{"compound": "Al2GaN2As", "space_group": "I4mm", "method": "PET-OMAD-S (machine-learned potential)", "unit cell volume (Z = 2) [Å³]": 149.3}
{"compound": "CdHgSSe", "space_group": "R3m", "method": "revPBE+D3(BJ)", "cell volume (hexagonal axes) [Å³]": 324.7, "number of atoms in the cell": 12, "volume per atom [Å³]": 27.05}
{"compound": "Pb2NbRuO6", "space_group": "P4/mmm", "method": "r²SCAN", "unit cell volume (10 atoms) [Å³]": 129.1}
{"compound": "In3Ga2Bi2", "space_group": "C2/m", "method": "r²SCAN", "remark": "doubtful: it relaxed to a cell whose proportions differ from the given one's by over 8%", "unit cell volume (14 atoms) [Å³]": 396.1}
{"compound": "NbTaAl2", "space_group": "Cmmm", "method": "GGA-PBEsol", "conventional cell volume [Å³]": 131.2, "number of formula units Z": 2}
{"compound": "InGaAl2N4", "space_group": "I-4", "method": "GGA-PBEsol", "volume of the conventional unit cell [Å³]": 188.6, "number of formula units Z": 2}
{"compound": "Ti4Al2CN", "space_group": "P-3m1", "method": "GGA-PBEsol", "unit cell volume (Z = 1) [Å³]": 106.0}
{"compound": "Li2CeFeH8", "space_group": "P2/m", "method": "r²SCAN", "volume of the conventional unit cell (Z = 1) [Å³]": 103.7}
{"compound": "TaNb3CN3", "space_group": "Pmm2", "method": "LAK", "unit-cell volume [Å³]": 90.25, "number of atoms in the cell": 8, "volume per atom [Å³]": 11.28}
{"compound": "α-CsPbBr3", "method": "r²SCAN", "unit cell volume (Z = 1) [Å³]": 208.8, "volume per atom [Å³]": 41.77}
{"compound": "TaVSi2P2", "space_group": "P4mm", "method": "PET-OMat-S (machine-learned potential)", "unit cell volume (Z = 1) [Å³]": 85.80}
{"compound": "Ru5Mo", "space_group": "P-3m1", "method": "GGA-PBE", "volume of the unit cell (Z = 2) [Å³]": 169.5}
{"compound": "BiIrF6", "space_group": "R-3", "method": "GGA-PBEsol", "unit cell volume (hexagonal axes) [Å³]": 360.9, "number of formula units Z": 3, "volume per atom [Å³]": 15.04}
{"compound": "Cd2Hg4Se3S3", "space_group": "P1", "method": "DFT-LDA", "unit cell volume (12 atoms) [Å³]": 314.9}
{"compound": "Na2SnS3", "space_group": "C2/c", "method": "r²SCAN", "unit cell volume [Å³]": 504.5, "number of formula units Z": 4}
{"compound": "ScNiSn", "space_group": "P6_3/mmc", "method": "r²SCAN", "volume of the unit cell (12 atoms) [Å³]": 218.0}